formula; symmetry; functional; remark; result
hafnium strontium aluminum zirconium oxide glass (Sr/(Hf+Sr+Al+Zr) = 0.29, Al/(Hf+Sr+Al+Zr) = 0.07, Zr/(Hf+Sr+Al+Zr) = 0.06); -; r2SCAN+rVV10; a learned potential made the glass; "density (d) 7.196 g/cc; elastic modulus 102.941 GPa; mean coordination of the cations 6.117; average bond distance 2.227 angstrom; formation energy relative to the pure elements -3.583 eV per atom"
tetragonal ordered Cs0.8Rb0.2Au; I4/m; DFT (r2SCAN); -; "theoretical density 5.68 g/cc; ΔE vs. competing phases 62 meV/atom; energy of cohesion 2.35 eV per atom"
SiMgON glass (29.6 at.% Si, 11.5 at.% Mg, 35.3 at.% O and 23.6 at.% N); -; r2SCAN+rVV10; a learned potential made the glass; mass per unit volume 2.82 g/cc
orthorhombic BeSnN2; Pna2_1; r2SCAN+rVV10; -; "theoretical density 5.95 g/cc; energy of cohesion 4.76 eV per atom"